Simulation summary

CoC2PO4NH6 (space group P-1) was studied in r2SCAN+rVV10, where its shear modulus equals 18 GPa and its Young's modulus equals 45 GPa. Within r2SCAN+rVV10, Nd3Th (space group Pm-3m) is found to have a volume of 33.8 Å³/atom. Within DFT (r2SCAN), PdGeSbO6 (space group C2/c) is found to have an electrons per atom (filled shells, Pd 4d) of 8.1, a band centre from the valence band top (filled shells, Pd 4d) of -3.14 eV, an electrons per atom (filled shells, Ge 4s) of 0.6, a band centre from the valence band top (filled shells, Ge 4s) of -8.62 eV, an electrons per atom (filled shells, Ge 4p) of 0.9 and a band centre from the valence band top (filled shells, Ge 4p) of -5.53 eV. Within r2SCAN+rVV10, Pnma GeS(001) on P2/c InNbO4(010) is found to have a work of separation of 0.48 J/m², a shortest distance across of 1.97 Å and an interface dipole of 0.08 eV. Within r2SCAN shifted to the HSE06 gap, O8P2SnSr (space group P-3) is found to have an onset of direct absorption at 1 per μm of 6.43 eV, a calculated onset above band gap of 0.56 eV, an onset of direct absorption at 10 per μm of 6.95 eV, a direct absorption at 589 nm of 0.00 per μm and an efficiency of an ideal solar cell 0.5 μm thick by direct absorption of 0.0 %. BiGa2P (space group I-42d) was studied in DFT (r2SCAN), where its formation energy equals -0.21 eV/atom. Li3MnSc2S6 (space group C2/m) was studied in DFT (r2SCAN), where its formation energy equals -1.71 eV/atom. Cr3N (space group P6_322) (-4.5% (0001) biaxial strain) was studied in hybrid DFT (HSE06), where its lowest optical phonon at the zone centre (negative if imaginary) equals 72.61 cm⁻¹. Within DFT (r2SCAN), Ba3MgH8 (space group P63mc) is found to have an energy above hull of 55 meV/atom, a cohesive energy of 2.74 eV/atom and a density of 4.08 g/cm³. Within r2SCAN with HSE06 band edges, a S antisite on the Te site (S_Te) in CuLaSTe (space group P2_1/c) (at the chemical potential limit most favorable to the defect) is found to have a formation energy with Fermi level in mid gap of 0.30 eV. Within r2SCAN+rVV10, RbBaTaO4 (space group P4/nmm) is found to have a shear modulus of 48 GPa and a Young's modulus of 125 GPa. Within r2SCAN+rVV10 shifted to the HSE06 gap, F8MgSb2 (space group C2/m) is found to have an onset of direct absorption at 1 per μm of 5.34 eV, a calculated onset above band gap of 0.01 eV, an onset of direct absorption at 10 per μm of 5.74 eV, a direct absorption at 589 nm of 0.00 per μm and an efficiency of an ideal solar cell 0.5 μm thick by direct absorption of 0.0 %. P12Ru19Y5 (space group P-62m) was studied in DFT (r2SCAN), where its states at the Fermi level equals 0.42 per eV per atom. a-Si0.935N0.065:H (23 at.% H, mass density 2.195 g cm⁻³) was studied in r2SCAN+rVV10 (remark: a learned potential made the glass; this method failed its lab check; its conductivities tend to be low), where its Allen-Feldman thermal conductivity (600 K) equals 0.641 W/(m K). Within DFT (r2SCAN), Ca4Th3UN8 (space group R-3m) is found to have a states at the Fermi level per eV per atom of its element (Ca 3d) of 0.29, a states at the Fermi level per eV per atom of its element (Th 6d) of 0.39, a states at the Fermi level per eV per atom of its element (Th 5f) of 0.071, a states at the Fermi level per eV per atom of its element (U 6d) of 0.17, a states at the Fermi level per eV per atom of its element (U 5f) of 1.79 and a states at the Fermi level per eV per atom of its element (N 2p) of 0.033. Within r2SCAN + SOC, AsGe2Hg2P3 (space group C2) (remark: The undoped crystal's own electrons and holes change the coefficient by 10 μV/K or more up to 10¹⁸ per cm³ at 300 K, up to 10¹⁹ at 600 K and up to 10¹⁹ at 900 K, and the second set's often at heavier doping and lower temperature too. Those values, of which some even have their sign reversed, hang on the gap, and on giving electrons and holes the same relaxation time. r2SCAN usually makes a gap too narrow. HSE06 gives these bands a gap of 0.49 eV) is found to have a undoped conductivity over relaxation time (300 K) of 0.10 ×10¹⁸ per Ω m s, a undoped conductivity over relaxation time (600 K) of 0.60 ×10¹⁸ per Ω m s and a undoped conductivity over relaxation time (900 K) of 1.4 ×10¹⁸ per Ω m s.